First-principles data

formula; symmetry; theory; result
V₆RhGa; Pm-3, No. 200; r²SCAN; "unit-cell volume 106.9 Å³; number of formula units Z 1"
Au6InGa; P4/mmm; r²SCAN; unit-cell volume (8 atoms) 142.2 Å³
CuGe2As3; Imm2; r²SCAN; "unit-cell volume 264.1 Å³; number of atoms in the cell 12; volume per atom 22.01 Å³"
anti-La2O3-type Mg₃Sb₂; -; optB86b-vdW; "unit-cell volume 130.7 Å³; number of atoms in the cell 5; volume per atom 26.13 Å³"
SnSSe; C2/m, No. 12; HSE06+D3; "unit-cell volume 602.9 Å³; number of formula units Z 8"
K₃OI; Pm-3m, No. 221; GGA-PBEsol; unit-cell volume (Z = 1) 146.2 Å³
La2Y3Pt2; P-1; GGA-PBEsol; unit-cell volume (Z = 1) 189.5 Å³
Cu₂TlAlSe₄; I-42m, No. 121; PBE0; "unit-cell volume 378.0 Å³; number of atoms in the cell 16; volume per atom 23.63 Å³"
hexagonal ZnS; -; GGA-PBEsol; "unit-cell volume 76.69 Å³; number of formula units Z 2"
SnCdSe₂; P4/mmm, No. 123; MACE-MPA-0 (machine-learned potential); "unit-cell volume 102.4 Å³; number of formula units Z 1"
Pt2In3; P-3m1; GGA-PBE; "unit-cell volume 103.9 Å³; number of atoms in the cell 5"
brookite (TiO₂); -; GGA-PBEsol; "unit-cell volume 256.0 Å³; number of atoms in the cell 24"
alpha-GeTe; -; GGA-PBEsol; "unit-cell volume (hexagonal axes) 157.7 Å³; number of atoms in the cell 6"
Zr₃TaSi₄Te₄; I4mm, No. 107; SCAN+rVV10; "unit-cell volume 532.9 Å³; number of atoms in the cell 24"
Ba₂SrSO₆; Fm-3m, No. 225; optB88-vdW; "unit-cell volume 561.8 Å³; number of atoms in the cell 40"
Zr4CN3; Amm2; vdW-DF3-opt1; "unit-cell volume 199.4 Å³; number of atoms in the cell 16"